Calculated properties

| Formula | Space group | Functional | Result |
|---|---|---|---|
| CrB2F8 | No. 12 | r2SCAN+U+rVV10 | B quadrupolar coupling constant CQ (absolute value) 0.760 MHz; highest B NQR frequency 0.418 MHz |
| LaAlGeO5 | C2/c | r2SCAN meta-GGA | Al quadrupolar coupling constant CQ (absolute value) 16.9 MHz; highest Al NQR frequency 4.88 MHz; germanium electric field gradient (Vzz) 3.04 ×10²¹ V/m²; quadrupole asymmetry parameter for germanium 0.04; Ge quadrupolar coupling constant CQ (absolute value) 14.4 MHz; highest Ge NQR frequency 2.40 MHz |
| Sr2K3SbO6 | No. 12 | r2SCAN meta-GGA | Sb quadrupolar coupling constant CQ (absolute value) 14.4 MHz; highest Sb NQR frequency 4.12 MHz |
| TaV2Mo | P4/mmm | r2SCAN meta-GGA | V quadrupolar coupling constant CQ (absolute value) 0.530 MHz; highest V NQR frequency 0.114 MHz; molybdenum electric field gradient (Vzz) -0.94 ×10²¹ V/m²; quadrupole asymmetry parameter for molybdenum 0.00; Mo quadrupolar coupling constant CQ (absolute value) 0.499 MHz; highest Mo NQR frequency 0.150 MHz |
| RhNiSr2O6 | No. 87 | r2SCAN+U | Ni quadrupolar coupling constant CQ (absolute value) 6.11 MHz; highest Ni NQR frequency 3.06 MHz; rhodium electric field gradient (Vzz) 1.46 ×10²¹ V/m²; quadrupole asymmetry parameter for rhodium 0.29 |
| InNi2FeN | No. 123 | r2SCAN meta-GGA | N quadrupolar coupling constant CQ (absolute value) 0.723 MHz; highest N NQR frequency 0.542 MHz |
| GaCu6O8 | No. 225 | r2SCAN meta-GGA | Ga quadrupolar coupling constant CQ (absolute value) 19.0 MHz; highest Ga NQR frequency 10.3 MHz; oxygen electric field gradient (Vzz) -8.78 ×10²¹ V/m²; quadrupole asymmetry parameter for oxygen 0.44; O quadrupolar coupling constant CQ (absolute value) 5.43 MHz; highest O NQR frequency 1.57 MHz |
| cascandite (CaScSi3O9H) | - | r2SCAN meta-GGA | Sc quadrupolar coupling constant CQ (absolute value) 9.49 MHz; highest Sc NQR frequency 1.85 MHz; hydrogen electric field gradient (Vzz) 2.59 ×10²¹ V/m²; quadrupole asymmetry parameter for hydrogen 0.15; H quadrupolar coupling constant CQ (absolute value) 0.179 MHz; highest H NQR frequency 0.141 MHz |
| C8H18N2O12Se2V2 | No. 2 | r2SCAN+U+rVV10 | V quadrupolar coupling constant CQ (absolute value) 4.25 MHz; highest V NQR frequency 0.906 MHz; selenium electric field gradient (Vzz) -34.4 ×10²¹ V/m²; quadrupole asymmetry parameter for selenium 0.10 |
| Sc2Mo2C3 | C2/m | r2SCAN meta-GGA | Mo quadrupolar coupling constant CQ (absolute value) 6.02 MHz; highest Mo NQR frequency 1.77 MHz |
| Al3AuIr2Hf3 | No. 189 | r2SCAN meta-GGA | Al quadrupolar coupling constant CQ (absolute value) 7.70 MHz; highest Al NQR frequency 2.12 MHz |
| AuVTi | No. 129 | r2SCAN meta-GGA | V quadrupolar coupling constant CQ (absolute value) 0.883 MHz; highest V NQR frequency 0.189 MHz |
| Ga4Pt3MgCa2 | No. 115 | r2SCAN meta-GGA | Mg quadrupolar coupling constant CQ (absolute value) 2.49 MHz; highest Mg NQR frequency 0.748 MHz |
| Sn4Zn3ScBa2 | No. 115 | r2SCAN meta-GGA | Sc quadrupolar coupling constant CQ (absolute value) 6.19 MHz; highest Sc NQR frequency 1.33 MHz |
| cesium tetrabromopalladate(II) | No. 123 | r2SCAN+rVV10 | Br quadrupolar coupling constant CQ (absolute value) 280 MHz; highest Br NQR frequency 141 MHz |
| MgCo2(PO4)2 | P21/c | r2SCAN+U | Co quadrupolar coupling constant CQ (absolute value) 68.1 MHz; highest Co NQR frequency 14.4 MHz; phosphorus electric field gradient (Vzz) -1.05 ×10²¹ V/m²; quadrupole asymmetry parameter for phosphorus 0.58 |
| Ga4Pt3PdCa2 | No. 115 | r2SCAN meta-GGA | Pd quadrupolar coupling constant CQ (absolute value) 101 MHz; highest Pd NQR frequency 30.2 MHz |
| Rh9Nb2Sc | No. 123 | r2SCAN meta-GGA | Nb quadrupolar coupling constant CQ (absolute value) 3.45 MHz; highest Nb NQR frequency 0.575 MHz |
| LiTl2SbO6 | R3 | r2SCAN meta-GGA | Sb quadrupolar coupling constant CQ (absolute value) 13.2 MHz; highest Sb NQR frequency 3.97 MHz |
| Al2Ir2FeHf2Mg | No. 115 | r2SCAN meta-GGA | Hf quadrupolar coupling constant CQ (absolute value) 631 MHz; highest Hf NQR frequency 125 MHz; iron electric field gradient (Vzz) -0.81 ×10²¹ V/m²; quadrupole asymmetry parameter for iron 0.00; aluminum electric field gradient (Vzz) -0.19 ×10²¹ V/m² |
| AlZn2Au4La | No. 166 | r2SCAN meta-GGA | Zn quadrupolar coupling constant CQ (absolute value) 9.04 MHz; highest Zn NQR frequency 2.71 MHz; aluminum electric field gradient (Vzz) 0.64 ×10²¹ V/m²; quadrupole asymmetry parameter for aluminum 0.00; Al quadrupolar coupling constant CQ (absolute value) 2.28 MHz; highest Al NQR frequency 0.683 MHz |
| InRuTi2 | No. 123 | r2SCAN meta-GGA | Ru quadrupolar coupling constant CQ (absolute value) 72.8 MHz; highest Ru NQR frequency 21.9 MHz; indium electric field gradient (Vzz) -4.54 ×10²¹ V/m²; quadrupole asymmetry parameter for indium 0.00; In quadrupolar coupling constant CQ (absolute value) 84.8 MHz; highest In NQR frequency 14.1 MHz |
| Ni6Eu3Si2 | No. 229 | r2SCAN meta-GGA | Ni quadrupolar coupling constant CQ (absolute value) 10.4 MHz; highest Ni NQR frequency 5.23 MHz; silicon electric field gradient (Vzz) 0.53 ×10²¹ V/m²; quadrupole asymmetry parameter for silicon 0.00 |
| CoCu2YBa2O7 | No. 47 | r2SCAN+U | Co quadrupolar coupling constant CQ (absolute value) 120 MHz; highest Co NQR frequency 24.7 MHz |
| CuMgP4O12 | C2/c | r2SCAN+U | Mg quadrupolar coupling constant CQ (absolute value) 1.09 MHz; highest Mg NQR frequency 0.321 MHz |
| AlCuCa2 | No. 38 | r2SCAN meta-GGA | Al quadrupolar coupling constant CQ (absolute value) 3.14 MHz; highest Al NQR frequency 0.941 MHz |
| Zn2Cu2Ni3 | No. 12 | r2SCAN meta-GGA | Zn quadrupolar coupling constant CQ (absolute value) 4.49 MHz; highest Zn NQR frequency 1.22 MHz |
| Al3PdRu2 | No. 123 | r2SCAN meta-GGA | Pd quadrupolar coupling constant CQ (absolute value) 116 MHz; highest Pd NQR frequency 34.8 MHz |
| BaZnAm2S5 | I4/mcm | r2SCAN meta-GGA | Zn quadrupolar coupling constant CQ (absolute value) 8.57 MHz; highest Zn NQR frequency 2.57 MHz |
| PuKO3Cl | No. 63 | r2SCAN+U | Cl quadrupolar coupling constant CQ (absolute value) 8.57 MHz; highest Cl NQR frequency 4.56 MHz |
| ZnGdCsPo3 | No. 63 | r2SCAN+rVV10 | Gd quadrupolar coupling constant CQ (absolute value) 146 MHz; highest Gd NQR frequency 74.7 MHz; zinc electric field gradient (Vzz) -2.42 ×10²¹ V/m²; quadrupole asymmetry parameter for zinc 0.59; Zn quadrupolar coupling constant CQ (absolute value) 7.15 MHz; highest Zn NQR frequency 2.03 MHz |
| Sr2HoRuO6 | P21/c | r2SCAN meta-GGA | Ru quadrupolar coupling constant CQ (absolute value) 5.28 MHz; highest Ru NQR frequency 1.41 MHz |